First-principles data

* ScInN2 in C2/m: PBE conventional cell volume (24 atoms) 295.7 Å³, volume per atom 12.32 Å³